Formula  Space group  Theory  Energy separation between the two highest valence bands [eV]
silver hexafluorotitanate  P-31m, No. 162  r2SCAN  0.01
holmium oxysulfide  P-3m1, No. 164  r2SCAN  0.00
Na2Cs2P2S6  C2/m, No. 12  r2SCAN+rVV10  0.22
Y2HfO5  C2/c  r2SCAN  0.00
Ag5YBa2Se6  C2/m, No. 12  r2SCAN+rVV10  0.25
CuGa2Se3Br  Cm  r2SCAN+rVV10  0.25
potassium dimesoperiodate  P63/mmc, No. 194  r2SCAN  0.00
KAuH  C2/m  r2SCAN  1.87
C14H14N2  P-1, No. 2  r2SCAN+rVV10  0.11
NbMg2AcN4  Pmn21, No. 31  r2SCAN  0.00
gallium oxide  R-3, No. 148  r2SCAN  0.02
C11H14N4O5  P-1, No. 2  r2SCAN+rVV10  0.03